Simulation summary

| compound | symmetry | method | result |
|---|---|---|---|
| cubic Rh2FeIn | #225 | r²SCAN | volume of the unit cell 239.0 Å³; number of formula units Z 4 |
| monoclinic NbWMoC3 | #8 | r2SCAN+SOC | volume of the unit cell 129.1 Å³; number of formula units Z 2; volume per atom 10.76 Å³ |
| chalcopyrite BeCN2 | - | r²SCAN | volume of the unit cell 97.60 Å³; number of formula units Z 4 |
| rhombohedral YbYAl6(BO3)8 | #155 | r²SCAN | volume of the unit cell (hexagonal axes, 120 atoms) 1075 Å³; volume per atom 8.960 Å³ |
| hexagonal SiGe | #187 | MACE-MPA-0 (machine-learned potential) | volume of the unit cell (4 atoms) 87.34 Å³ |
| orthorhombic FrCsPtH2 | #63 | MS2 | volume of the unit cell 528.2 Å³; number of atoms in the cell 20 |
| ScZr3N | Pm-3m | PBEsol | volume of the unit cell (5 atoms) 92.10 Å³ |
| trigonal In2SiGeO6 | #157 | PBE0-1/3 | volume of the unit cell (10 atoms) 139.0 Å³ |